crystal & symmetry & method & remark & net magnetic moment [μB/formula unit] \\
\hline
MnGeCl6 & R3 & r2SCAN meta-GGA & another spin order may be lower & 5.00 \\
Cl1 S2 Se1 W2 & Pmm2, No. 25 & r²SCAN+rVV10 & - & 0.00 \\
Hf10 N12 Sc1 & C2/m, No. 12 & r2SCAN meta-GGA & - & 0.00 \\
Ac1 As2 Pd2 & I4/mmm, No. 139 & r2SCAN meta-GGA & - & 0.00 \\